Ba$_{4}$Y$_{2}$Cu$_{5}$PdO$_{14}$ (Pmmm, #47)
functional: r2SCAN+U
atomic volume: 13.5 Å3/atom